First-principles data

crystal, symmetry, system, theory, remark, result
Ca4PNSe, Cmcm, electrons, r2SCAN + SOC, -, S at carrier concentration 1e+18 cm⁻³ and T = 600 K -484 uV/K; S at carrier concentration 1e+19 cm⁻³ and T = 600 K -289 uV/K; S at carrier concentration 1e+20 cm⁻³ and T = 600 K -119 uV/K
wurtzite BeTe, #186, positive charge carriers (holes), HSE06 + SOC, -, S at carrier concentration 1e+18 cm⁻³ and T = 600 K 489 uV/K; S at carrier concentration 1e+19 cm⁻³ and T = 600 K 298 uV/K; S at carrier concentration 1e+20 cm⁻³ and T = 600 K 146 uV/K
AsTeSe, #12, electrons in the conduction band, HSE06 + SOC, -, S at carrier concentration 1e+18 cm⁻³ and T = 600 K -473 uV/K; S at carrier concentration 1e+19 cm⁻³ and T = 600 K -360 uV/K; S at carrier concentration 1e+20 cm⁻³ and T = 600 K -212 uV/K; S at carrier concentration 1e+21 cm⁻³ and T = 600 K -91 uV/K
PbZrO4, #109, positive charge carriers (holes), r2SCAN + SOC, -, S at carrier concentration 1e+18 cm⁻³ and T = 600 K 670 uV/K; S at carrier concentration 1e+19 cm⁻³ and T = 600 K 472 uV/K; S at carrier concentration 1e+20 cm⁻³ and T = 600 K 278 uV/K; S at carrier concentration 1e+21 cm⁻³ and T = 600 K 112 uV/K
Ca3(BH4)3(BO3), Cmc21, electrons, HSE06 + SOC, -, S at carrier concentration 1e+18 cm⁻³ and T = 600 K -575 uV/K; S at carrier concentration 1e+19 cm⁻³ and T = 600 K -378 uV/K; S at carrier concentration 1e+20 cm⁻³ and T = 600 K -192 uV/K; S at carrier concentration 1e+21 cm⁻³ and T = 600 K -59 uV/K
La2Ti2O7 pyrochlore, -, electrons in the conduction band, HSE06 + SOC, -, S at carrier concentration 1e+18 cm⁻³ and T = 600 K -697 uV/K; S at carrier concentration 1e+19 cm⁻³ and T = 600 K -499 uV/K; S at carrier concentration 1e+20 cm⁻³ and T = 600 K -309 uV/K; S at carrier concentration 1e+21 cm⁻³ and T = 600 K -162 uV/K
Ta2NiSe7, #12, electrons in the conduction band, r2SCAN + SOC, "The undoped crystal's own electrons and holes change the coefficient by 10 μV/K or more up to 10²⁰ per cm³ at 300 K, up to 10²⁰ at 600 K and up to 10²¹ at 900 K, and the second set's often at heavier doping and lower temperature too. Those values, of which some even have their sign reversed, hang on the overlap, and on giving electrons and holes the same relaxation time. r2SCAN can close a real gap. HSE06 gives these bands no gap", S at carrier concentration 1e+18 cm⁻³ and T = 600 K 1 uV/K; S at carrier concentration 1e+19 cm⁻³ and T = 600 K 0 uV/K; S at carrier concentration 1e+20 cm⁻³ and T = 600 K -3 uV/K; S at carrier concentration 1e+21 cm⁻³ and T = 600 K -34 uV/K
cubic SrHfO3, #221, positive charge carriers (holes), r2SCAN + SOC, -, S at carrier concentration 1e+18 cm⁻³ and T = 600 K 821 uV/K; S at carrier concentration 1e+19 cm⁻³ and T = 600 K 623 uV/K; S at carrier concentration 1e+20 cm⁻³ and T = 600 K 425 uV/K; S at carrier concentration 1e+21 cm⁻³ and T = 600 K 232 uV/K
Zn3BeTe4, #121, positive charge carriers (holes), HSE06 + SOC, -, S at carrier concentration 1e+18 cm⁻³ and T = 600 K 546 uV/K; S at carrier concentration 1e+19 cm⁻³ and T = 600 K 350 uV/K; S at carrier concentration 1e+20 cm⁻³ and T = 600 K 168 uV/K; S at carrier concentration 1e+21 cm⁻³ and T = 600 K 55 uV/K
ordered Mg0.25Zn0.75Te, #121, positive charge carriers (holes), r2SCAN + SOC, -, S at carrier concentration 1e+18 cm⁻³ and T = 600 K 573 uV/K; S at carrier concentration 1e+19 cm⁻³ and T = 600 K 376 uV/K; S at carrier concentration 1e+20 cm⁻³ and T = 600 K 190 uV/K; S at carrier concentration 1e+21 cm⁻³ and T = 600 K 66 uV/K
Ba3Ir(CN)3, #176, electrons in the conduction band, r2SCAN + SOC, "The undoped crystal's own electrons and holes change the coefficient by 10 μV/K or more up to 10¹⁸ per cm³ at 600 K and up to 10¹⁹ at 900 K, and the second set's often at heavier doping and lower temperature too. Those values hang on the gap, and on giving electrons and holes the same relaxation time. r2SCAN usually makes a gap too narrow. HSE06 gives these bands a gap of 1.15 eV", S at carrier concentration 1e+18 cm⁻³ and T = 600 K -518 uV/K; S at carrier concentration 1e+19 cm⁻³ and T = 600 K -345 uV/K; S at carrier concentration 1e+20 cm⁻³ and T = 600 K -163 uV/K
antifluorite K2PtBr6, -, positive charge carriers (holes), HSE06 + SOC, -, S at carrier concentration 1e+18 cm⁻³ and T = 600 K 730 uV/K; S at carrier concentration 1e+19 cm⁻³ and T = 600 K 532 uV/K; S at carrier concentration 1e+20 cm⁻³ and T = 600 K 335 uV/K; S at carrier concentration 1e+21 cm⁻³ and T = 600 K 144 uV/K
In2TeSe4, #87, positive charge carriers (holes), HSE06 + SOC, -, S at carrier concentration 1e+18 cm⁻³ and T = 600 K 778 uV/K; S at carrier concentration 1e+19 cm⁻³ and T = 600 K 579 uV/K; S at carrier concentration 1e+20 cm⁻³ and T = 600 K 381 uV/K; S at carrier concentration 1e+21 cm⁻³ and T = 600 K 186 uV/K
RbGeIO6, #149, electrons in the conduction band, HSE06 + SOC, -, S at carrier concentration 1e+18 cm⁻³ and T = 600 K -528 uV/K; S at carrier concentration 1e+19 cm⁻³ and T = 600 K -332 uV/K; S at carrier concentration 1e+20 cm⁻³ and T = 600 K -153 uV/K; S at carrier concentration 1e+21 cm⁻³ and T = 600 K -44 uV/K
Ag3BO3, #167, positive charge carriers (holes), r2SCAN + SOC, "The undoped crystal's own electrons and holes change the coefficient by 10 μV/K or more up to 10¹⁸ per cm³ at 900 K, and the second set's often at heavier doping and lower temperature too. Those values hang on the gap, and on giving electrons and holes the same relaxation time. r2SCAN usually makes a gap too narrow. HSE06 gives these bands a gap of 2.20 eV", S at carrier concentration 1e+18 cm⁻³ and T = 600 K 773 uV/K; S at carrier concentration 1e+19 cm⁻³ and T = 600 K 574 uV/K; S at carrier concentration 1e+20 cm⁻³ and T = 600 K 376 uV/K; S at carrier concentration 1e+21 cm⁻³ and T = 600 K 177 uV/K
YbCdSn, P-62m, electrons, r2SCAN + SOC, "The undoped crystal's own electrons and holes change the coefficient by 10 μV/K or more up to 10²⁰ per cm³ at 300 K, up to 10²¹ at 600 K and up to 10²¹ at 900 K, and the second set's often at heavier doping and lower temperature too. Those values hang on the overlap, and on giving electrons and holes the same relaxation time. r2SCAN can close a real gap", S at carrier concentration 1e+18 cm⁻³ and T = 600 K -126 uV/K; S at carrier concentration 1e+19 cm⁻³ and T = 600 K -126 uV/K; S at carrier concentration 1e+20 cm⁻³ and T = 600 K -124 uV/K; S at carrier concentration 1e+21 cm⁻³ and T = 600 K -102 uV/K
HgGa4As4Se, #160, electrons in the conduction band, HSE06 + SOC, -, S at carrier concentration 1e+18 cm⁻³ and T = 600 K -234 uV/K; S at carrier concentration 1e+19 cm⁻³ and T = 600 K -88 uV/K
Li2Nb4O11, #12, positive charge carriers (holes), HSE06 + SOC, "The holes are so heavy that they may hop rather than move in bands, which the calculation assumes", S at carrier concentration 1e+18 cm⁻³ and T = 600 K 807 uV/K; S at carrier concentration 1e+19 cm⁻³ and T = 600 K 609 uV/K; S at carrier concentration 1e+20 cm⁻³ and T = 600 K 410 uV/K; S at carrier concentration 1e+21 cm⁻³ and T = 600 K 210 uV/K
β-BaCu2S2, -, positive charge carriers (holes), r2SCAN + SOC, "The undoped crystal's own electrons and holes change the coefficient by 10 μV/K or more up to 10¹⁸ per cm³ at 600 K and up to 10¹⁹ at 900 K, and the second set's often at heavier doping and lower temperature too. Those values, of which some even have their sign reversed, hang on the gap, and on giving electrons and holes the same relaxation time. r2SCAN usually makes a gap too narrow. HSE06 gives these bands a gap of 1.45 eV", S at carrier concentration 1e+18 cm⁻³ and T = 600 K 666 uV/K; S at carrier concentration 1e+19 cm⁻³ and T = 600 K 583 uV/K; S at carrier concentration 1e+20 cm⁻³ and T = 600 K 387 uV/K; S at carrier concentration 1e+21 cm⁻³ and T = 600 K 198 uV/K
BaAg2SnSe2S2, #5, positive charge carriers (holes), r2SCAN + SOC, "The undoped crystal's own electrons and holes change the coefficient by 10 μV/K or more up to 10¹⁸ per cm³ at 900 K, and the second set's often at heavier doping and lower temperature too. Those values hang on the gap, and on giving electrons and holes the same relaxation time. r2SCAN usually makes a gap too narrow. HSE06 gives these bands a gap of 1.10 eV", S at carrier concentration 1e+18 cm⁻³ and T = 600 K 475 uV/K; S at carrier concentration 1e+19 cm⁻³ and T = 600 K 287 uV/K; S at carrier concentration 1e+20 cm⁻³ and T = 600 K 118 uV/K
SbAsSe3, #11, electrons in the conduction band, r2SCAN + SOC, "The undoped crystal's own electrons and holes change the coefficient by 10 μV/K or more up to 10¹⁹ per cm³ at 600 K and up to 10²⁰ at 900 K, and the second set's often at heavier doping and lower temperature too. Those values hang on the gap, and on giving electrons and holes the same relaxation time. r2SCAN usually makes a gap too narrow. HSE06 gives these bands a gap of 0.54 eV", S at carrier concentration 1e+18 cm⁻³ and T = 600 K -113 uV/K; S at carrier concentration 1e+19 cm⁻³ and T = 600 K -295 uV/K; S at carrier concentration 1e+20 cm⁻³ and T = 600 K -216 uV/K; S at carrier concentration 1e+21 cm⁻³ and T = 600 K -104 uV/K
hexagonal Ga2S3, -, positive charge carriers (holes), r2SCAN + SOC, -, S at carrier concentration 1e+18 cm⁻³ and T = 600 K 703 uV/K; S at carrier concentration 1e+19 cm⁻³ and T = 600 K 505 uV/K; S at carrier concentration 1e+20 cm⁻³ and T = 600 K 308 uV/K; S at carrier concentration 1e+21 cm⁻³ and T = 600 K 118 uV/K
Cu2ZnGeSe2S2, Fmm2, electrons, r2SCAN + SOC, "The undoped crystal's own electrons and holes change the coefficient by 10 μV/K or more up to 10¹⁸ per cm³ at 600 K and up to 10¹⁹ at 900 K, and the second set's often at heavier doping and lower temperature too. Those values hang on the gap, and on giving electrons and holes the same relaxation time. r2SCAN usually makes a gap too narrow. HSE06 gives these bands a gap of 1.13 eV", S at carrier concentration 1e+18 cm⁻³ and T = 600 K -334 uV/K; S at carrier concentration 1e+19 cm⁻³ and T = 600 K -224 uV/K; S at carrier concentration 1e+20 cm⁻³ and T = 600 K -119 uV/K
RhAsO4, I41md, holes, r2SCAN + SOC, "The undoped crystal's own electrons and holes change the coefficient by 10 μV/K or more up to 10¹⁹ per cm³ at 300 K, up to 10²⁰ at 600 K and up to 10²¹ at 900 K, and the second set's often at heavier doping and lower temperature too. Those values, of which some even have their sign reversed, hang on the gap, and on giving electrons and holes the same relaxation time. r2SCAN usually makes a gap too narrow. HSE06 gives these bands a gap of 1.50 eV", S at carrier concentration 1e+18 cm⁻³ and T = 600 K -191 uV/K; S at carrier concentration 1e+19 cm⁻³ and T = 600 K -149 uV/K; S at carrier concentration 1e+20 cm⁻³ and T = 600 K 253 uV/K; S at carrier concentration 1e+21 cm⁻³ and T = 600 K 195 uV/K